Calculated properties

| Crystal | Space group | Method | Result |
|---|---|---|---|
| CCaMn | P4/nmm, tetragonal | r2SCAN+rVV10 | exfoliation energy per unit area 93.41 meV Å⁻² |
| CrMn2Se6 | C2/m, monoclinic | r2SCAN+rVV10 | exfoliation energy per unit area 20.4 meV Å⁻²; exfoliation energy per atom 73 meV per atom; exfoliation energy from a more stable stacking 22.6 meV Å⁻²; N(E_F) of the monolayer 0.20 per eV per atom; work function of the layer 5.77 eV |